First-principles data

| compound | symmetry | method | result |
|---|---|---|---|
| Pd4RbSr(100) surface | F-43m, cubic | DFT (LDA) | surface formation energy 1.16 J/m2 |
| CuPSr | P6_3/mmc, hexagonal | DFT-PBE | calculated density 4.80 g/cm3; energy relative to competing phases -125 meV atom⁻¹; E_coh per atom 3.71 eV atom⁻¹; electronic density of states at the Fermi level N(EF) 0.09 per eV per atom |